CdCu2SiSe2Te2 in Fmm2 by vdW-DF3-opt2 => volume of the unit cell (Z = 4) 808.8 Å³